First-principles data

Tb5 Tl1 Zn4 [P4/mmm], (1 1 0) face by r²SCAN → E_vac − E_F 3.61 eV
Ca3 Ga2 N4 [C2/c] by r²SCAN → ion-clamped dielectric constant 5.68, ionic contribution to the dielectric constant 12.9, n 2.38, refractive index anisotropy (Δn) 0.094, sub-bandgap reflectance 0.167, high-frequency polarizability α_∞ 17.9 Å³ per formula unit
Mn1 Rh5 Se8 [F-43m] by r²SCAN → saturation magnetisation μ_0M_s 0.082 T
Co1 Ga2 Mn1 Rh2 Ti2 [P-4m2] by r²SCAN → C_abs/V of a small sphere in water (400–700 nm) 9.3 μm²/μm³, C_abs/V of a small sphere in water (700–1350 nm) 4.5 μm²/μm³
trigonal GeO2(10-10)/Li2O(111) junction by r²SCAN+rVV10 → minimum atom–atom distance between film and substrate 1.71 angstrom
a-Sn-In-Si-Zn-O (cation ratio Sn:In:Si:Zn = 66:16:12:6) by r²SCAN (remark: a learned potential made the glass) → low-frequency dielectric constant 14.194
Cd1 Fe3 Ir1 [P2/m] by r²SCAN → theoretical density 11.21 g/cm^3, formation energy ΔE_cp relative to the most competing phases 188 meV per atom, atomization energy per atom 4.39 eV/atom, DOS(E_F) 0.49 per eV per atom
Ba2PtZrO6 [Fm-3m] by r²SCAN → mean Ba on-site force constant 110 N/m, mean Pt on-site force constant 633 N/m, mean Zr on-site force constant 347 N/m, mean O on-site force constant 191 N/m
Ac1 Mo1 N3 [C2/c] by r²SCAN → energy above the ground-state hull 17 meV per atom, atomization energy per atom 5.78 eV/atom, theoretical density 6.96 g/cm^3, formation enthalpy with spin-orbit coupling -1.069 eV/atom
V3CN2 [Immm] by PBEsol+DMFT → calculated E_gap 0.00 eV
Fm-3m KH(100) on Pmc21 AlInN2(100) [wurtzite (11-20)] by r²SCAN+rVV10 → work of separation W_sep 1.33 J/m², minimum atom–atom distance between film and substrate 2.08 angstrom, dipole potential step across the interface -4.00 eV
Ag7 Ga2 Sr3 [R-3m] by r²SCAN → EFG V_zz (Ga) -3.72 ×10²¹ V/m², (V_xx − V_yy)/V_zz at the Ga site 0.00, abs(C_Q) for Ga 15.4 MHz, highest NQR transition frequency for Ga 7.69 MHz
B22 P3 S3 Se1 [P-3m1] by HSE → calculated min. direct gap 3.89 eV
S1 Te3 Zn4 [R3m] by Stillinger-Weber (force field) → polycrystalline shear modulus in the Voigt-Reuss-Hill approximation 28.85 GPa, E_Hill 76.67 GPa, elastic constant C11 128.1 GPa, elastic constant C12 63.07 GPa, elastic constant C13 47.76 GPa, elastic constant C33 105.5 GPa
Cu2 Mn1 O4 [I4_1/amd] by r²SCAN+U → Cu 3d orbital occupancy per atom 9.1, VBM-referenced center of mass of the occupied Cu 3d partial DOS -4.11 eV, Mn 3d orbital occupancy per atom 5.1, VBM-referenced center of mass of the occupied Mn 3d partial DOS -2.64 eV, O 2p orbital occupancy per atom 5.0, VBM-referenced center of mass of the occupied O 2p partial DOS -3.49 eV
Cd1 Mg1 P4 Si2 [I-4] by DFT-LDA → lowest q = 0 optical phonon frequency ν_opt (minus sign if imaginary) 82.39 1/cm